Task: estimate the LDA (VWN) result for trigonal Ni2Fe (space group P-3m1).
Answer: net magnetic moment per formula unit 3.55 μB

Task: estimate the r2SCAN meta-GGA result for tetragonal SnThPo (space group P4/nmm).
Answer: net moment 0.00 μB/formula unit